DFT results

At the rVV10 level, PtVS2Se2 [P3m1] shows a bulk elastic modulus of 45 GPa.

At the r²SCAN+rVV10 shifted to the HSE06 gap level, Tl4I3F [Immm] shows a long-wavelength refractive index of 2.32, a high-frequency relative permittivity of 5.40, a refractive index n (λ = 589 nm) of 2.52, a birefringence in the long-wavelength limit of 0.042, a birefringence Δn at 589 nm of 0.053 and an energy at which direct absorption first reaches 1 per micrometre of 2.43 eV.

According to r²SCAN + SOC, p-type transport in Sn2CaF6 [P-1] has an absolute Seebeck coefficient S(T = 900 K) at doping level N = 1e+18 cm⁻³ of 749 uV/K, an absolute Seebeck coefficient S(T = 900 K) at doping level N = 1e+19 cm⁻³ of 551 uV/K, an absolute Seebeck coefficient S(T = 900 K) at doping level N = 1e+20 cm⁻³ of 352 uV/K and an absolute Seebeck coefficient S(T = 900 K) at doping level N = 1e+21 cm⁻³ of 151 uV/K.

At the r²SCAN level, In3Co2Y3 [Amm2] shows an EFG tensor eigenvalue V_zz for Co of -3.03 ×10²¹ V/m², an asymmetry parameter of the electric field gradient at Co of 0.97, a size of the Co NMR quadrupolar coupling C_Q of 30.8 MHz and a highest nuclear quadrupole resonance frequency of cobalt of 5.94 MHz.

According to LDA, YCuOSe [P4/nmm] (at 5 GPa) has a volume of 14.7 Å^3/atom.

At the r²SCAN level, UCaBa2O6 [P21/c] shows a stiffness matrix element C44 of 44.6 GPa, a stiffness matrix element C55 of 50.8 GPa, a stiffness matrix element C66 of 41.4 GPa, a stiffness matrix element C15 of 0.3 GPa, a stiffness matrix element C25 of 3.3 GPa and a stiffness matrix element C35 of -4.6 GPa.

According to r²SCAN, Hf4ZrS6Se4 [P3m1] (at 1 GPa) has a computed E_g (direct) of 1.540 eV.

At the r²SCAN level, RhSc2Y2 [C2/c] shows a density of 4.80 g/cm^3.

At the r²SCAN level, Al2GaIn2P5 [R3m] (at 1 GPa) shows a minimum optical phonon frequency ω_min at the Γ point (imaginary modes negative) of 45.95 cm^-1.

According to r²SCAN+rVV10, the (10-1) face of SrBaSiS4 [P21/m] (outermost layer Sr, subsurface S) has a surface energy γ of 0.42 J/m².

According to r²SCAN, MnAu6In [C2/m] has a per-atom electron population of the occupied Mn(3d) states of 5.4, a DOS-weighted average of E − E_F over occupied Mn 3d states of -3.56 eV, a per-atom electron population of the occupied Au(5d) states of 9.7, a DOS-weighted average of E − E_F over occupied Au 5d states of -4.70 eV, a per-atom electron population of the occupied In(5s) states of 1.4 and a DOS-weighted average of E − E_F over occupied In 5s states of -6.13 eV.

At the r²SCAN level, Ag3Ca3Sb2P [P-62m] shows a ΔH_f of -0.80 eV/atom.